DFT results

Q: What does PET-OMat-S (machine-learned potential) give for CdHgZn₂S₄ [P3m1, #156]?
A: The unit cell volume is 186.3 Å³, the number of formula units Z is 1 and the volume per atom is 23.29 Å³.

Q: What does DFT-r2SCAN give for Pb₂O(CO₃) (dilead oxycarbonate) [P2₁2₁2₁, #19]?
A: The unit cell volume is 450.5 Å³, the number of atoms in the cell is 28 and the volume per atom is 16.09 Å³.

Task: estimate the r2SCAN+U result for NaNiTc2O8 [C2/m].
Answer: unit cell volume (24 atoms) 342.2 Å³

Task: estimate the r2SCAN+rVV10 result for UReO₆ [P2₁, #4].
Answer: unit cell volume 1059 Å³ and number of formula units Z 10

Q: What does DFT-r2SCAN give for ZrNi₅Al₄ [P4/mmm, #123]?
A: The unit cell volume (10 atoms) is 125.7 Å³ and the volume per atom is 12.57 Å³.

Task: estimate the DFT-r2SCAN result for ordered Sc₀.₆In₀.₂Al₀.₂N [R3m, #160].
Answer: unit cell volume (hexagonal axes) 332.3 Å³ and number of atoms in the cell 30

Q: What does DFT-PBEsol give for HfZr₂O₆ [I4/mmm, #139]?
A: The unit cell volume is 193.3 Å³ and the number of formula units Z is 2.

Task: estimate the PET-OMAD-S+D3(BJ) (machine-learned potential) result for C29H23OP [Cc] (remark: doubtful: the cell isn't fully relaxed).
Answer: unit cell volume (216 atoms) 2088 Å³